DFT results

According to DFT (PBE), CuZnPS4 (I-4) has an E_f of -0.4 eV atom⁻¹.
At the PET-OMAD-S (machine-learned potential) level, orthorhombic SrCaPd4P4 (Cmmm) shows an E_f of -0.9 eV atom⁻¹.
At the r²SCAN+rVV10 level, vacancy-ordered double perovskite Rb2PdBr6 (Fm-3m) shows a dn_avg/dP of 107.65 10⁻³ per GPa, a largest stress-optical coefficient of 91.9 per TPa, a maximum acousto-optic figure of merit M2 for longitudinal waves of 508.8 10⁻¹⁵ s³/kg and a maximum n⁷p²/(ρv) for Brillouin scattering of 2367.9 10⁻⁹ m² s/kg.
According to DFT (r2SCAN), ZnCN2 (Fdd2) has a calculated density of 3.35 g/cm3, a decomposition energy ΔEd (compound minus competing phases) of 35 meV per atom and a cohesive energy of 4.78 eV atom⁻¹.
According to DFT (r2SCAN), triclinic NaMo2O4 (P-1) has a net magnetic moment μ of 0.0 μ_B/atom.
At the r²SCAN+rVV10 level, tetragonal LaPSeS3 (I41cd) shows an atomic volume of 26 Å^3/atom.
According to DFT (r2SCAN), trigonal AuAg2In (P-3m1) has a ρ(300 K) of 7 micro-ohm cm.
At the full matrix elements in PBEsol, on HSE06's bands level, LuHSe (P-6m2) (carriers: holes) shows a hole mobility μh (full matrix elements) of 290 cm2/V·s.
According to SevenNet-0 (machine-learned potential), TiN (-3.6% uniaxial strain along [110], other dimensions held) has a lowest optical-branch frequency at the BZ center (negative for an imaginary mode) of 497.1 1/cm.
According to mBJ, triclinic Li2NiW2O8 (P-1) (+2% biaxial strain in the (010) plane, other dimensions held) (remark: doubtful: the k-points may have missed a band edge, or a crossing of bands) has a computed band gap of 3.6 eV.
According to DFT (r2SCAN), orthorhombic ScUO3 (Imma) has a calculated density of 8.35 g/cm3, a decomposition energy ΔEd (compound minus competing phases) of 111 meV per atom and a cohesive energy of 7.07 eV atom⁻¹.
According to r²SCAN+U+rVV10, WCl2F3 (Cm) has an E_f of -1.9 eV atom⁻¹.
At the an optimally tuned hybrid (PBE-based, with a spin-orbit correction) level, K2LiTlCl6 (Fm-3m) shows a computed smallest vertical gap minus fundamental gap at the optimally tuned hybrid level of 0.00 eV.
According to DFT (r2SCAN), orthorhombic NaPtB (Pbam) has a calculated density of 8.33 g/cm3, a decomposition energy ΔEd (compound minus competing phases) of -2 meV per atom, a cohesive energy of 4.68 eV atom⁻¹ and a DOS at the Fermi level of 0.20 per eV per atom.
At the DFT (r2SCAN) level, Sr3EuO4 (C2/m) shows a net magnetic moment μ of 0.9 μ_B/atom.
According to DFT (r2SCAN), rhombohedral BaTiO3 (R3m) (+1.5% uniaxial strain along [0001]) has a CBM effective mass of 1.06 m_0. In experiments on BaTiO3 (P4mm), the electron mass is 6.5 m_e (n-type).